First-principles data

compound, space group, case, theory, frequency of the lowest Γ-point optical mode (negative values denote imaginary frequencies) [cm^-1]
In2Ga2AsP2Sb, P2, at 1 GPa, PBEsol, 49.65
Sr2PdPt, R3m, on the lattice of Sr2PdCu, r2SCAN, 77.53